HfTiS4 (space group C2/m) | HSE06 + SOC | intrinsic Seebeck coefficient at 600 K 115 uV/K | intrinsic Seebeck coefficient at 900 K 101 uV/K